DFT results

BaPt4Ga2 in P42/mnm by r²SCAN => volume of the conventional unit cell 257.6 Å³, number of formula units Z 2
WCu4Al3 in P4/mmm by r²SCAN-L => volume of the conventional unit cell 105.1 Å³, number of atoms in the cell 8
Hf5NbIn2 in No. 139 by PBEsol => cell volume V 335.9 Å³, number of atoms in the cell 16
BaAuH3 in No. 160 by r²SCAN => unit cell volume (hexagonal axes) 245.0 Å³, number of formula units Z 3
CSi9 in R3m by PET-OMat-S (machine-learned potential) => unit cell volume (hexagonal axes, 30 atoms) 551.0 Å³, volume per atom 18.37 Å³
Sr2ZnO2Br2 in No. 139 by HSEsol => unit cell volume 272.2 Å³, number of formula units Z 2
TaMoSe2Te2 in No. 156 by r²SCAN+D3(BJ) => volume of the unit cell (Z = 1) 142.9 Å³
ScMg2Ag2 in No. 65 by r²SCAN => volume of the unit cell (10 atoms) 207.6 Å³
Mo2PtRh in No. 65 by r²SCAN => conventional cell volume 118.5 Å³, number of formula units Z 2
VSi2 in No. 139 by PET-MAD-S 1.6 (machine-learned potential) => unit cell volume 74.17 Å³, number of atoms in the cell 6
tetragonal TiH2 by PET-OMAD-S (machine-learned potential) => unit cell volume 41.70 Å³, number of formula units Z 2
BaCaSrFeO6 in No. 82 by PET-OMat-S (machine-learned potential) => unit cell volume (20 atoms) 290.8 Å³
Cs2FeF5 in P4/mmm by r²SCAN+U => unit cell volume (8 atoms) 175.4 Å³, volume per atom 21.93 Å³
LiNbO3-type ZnTiO3 in No. 161 by r²SCANh => unit cell volume (hexagonal axes) 305.1 Å³, number of atoms in the cell 30
RbCrTe2O8 in No. 147 by CHGNet 0.3.0 (machine-learned potential) => conventional cell volume (12 atoms) 217.3 Å³
bilayer Ruddlesden–Popper La3Ni2O7 in No. 63 by r²SCAN => conventional cell volume (Z = 4) 602.9 Å³, volume per atom 12.56 Å³
CdHfO3 in No. 148 by SevenNet-0 (machine-learned potential) => unit cell volume (hexagonal axes, 30 atoms) 407.0 Å³
La2Ni4Ge3P in No. 99 by PBE => volume of the unit cell (10 atoms) 169.8 Å³, volume per atom 16.98 Å³
ordered Ga0.25Al0.75P in No. 156 by r²SCAN => unit cell volume 164.0 Å³, number of atoms in the cell 8
Ti2SnP in No. 194 by PET-OMat-S (machine-learned potential) => volume of the unit cell (8 atoms) 145.0 Å³
Sc4CS3 in Cmmm by TM => unit cell volume 262.5 Å³, number of formula units Z 2
Ba2SrIn2AsP3 in No. 8 by PBEsol => cell volume V (Z = 2) 497.3 Å³
YbMnGe in No. 62 by r²SCAN => cell volume V 240.4 Å³, number of formula units Z 4, volume per atom 20.03 Å³
LaAuSn in No. 194 by r²SCAN => unit cell volume (6 atoms) 161.5 Å³